Simulation summary

- ordered Sn₀.₁₂₅Si₀.₈₇₅ (Amm2): GFN1-xTB (tight binding) cell volume (16 atoms) 367.6 Å³, volume per atom 22.97 Å³
- Cs₆AgAuO₂ (P6̄m2): SevenNet-0 (machine-learned potential) cell volume V (10 atoms) 394.7 Å³
- ferrous selenate (Cmcm): PBEsol (remark: not the ground state; doubtful) unit cell volume 260.3 Å³, number of atoms in the cell 24
- Nb₂VSn (Ama2): PBE volume of the conventional unit cell 283.9 Å³, number of atoms in the cell 16
- SnSSe (Cm): PBEsol volume of the unit cell 594.7 Å³, number of formula units Z 8
- GaSbO4 (P21/c): r2SCAN unit-cell volume (Z = 2) 129.8 Å³, volume per atom 10.82 Å³
- Sc₃MgC (C2/m): r2SCAN unit cell volume (Z = 4) 401.8 Å³
- Cs₂RbCrF₆ (Fm3̄m): PBEsol unit cell volume 758.2 Å³, number of formula units Z 4
- C₆H₁₆Br₆N₄O₄Re (P1̄): r2SCAN+rVV10 volume of the conventional unit cell 466.2 Å³, number of atoms in the cell 37, volume per atom 12.60 Å³
- Al₇GaC₂O₈ (Cm): LDA conventional cell volume 439.5 Å³, number of formula units Z 2, volume per atom 12.21 Å³
- PbLu2Se4 (Pnma): HSE06 conventional cell volume (28 atoms) 755.2 Å³
- Rh₆Sn₄B (P6̄m2): r2SCAN unit-cell volume 189.4 Å³, number of formula units Z 1, volume per atom 17.22 Å³
- 4H-gold (P6₃/mmc): optB86b-vdW unit cell volume (4 atoms) 70.01 Å³
- BaH2 (Pnma): r2SCAN+rVV10 volume of the conventional unit cell (Z = 4) 217.8 Å³
- Be4Hg3S6Se (R3m): PET-OMat-S (machine-learned potential) unit cell volume (hexagonal axes, Z = 3) 826.5 Å³, volume per atom 19.68 Å³
- Be3Mn3Se4Te2 (P3m1): r2SCAN+rVV10 (remark: not the ground state) unit cell volume 272.2 Å³, number of formula units Z 1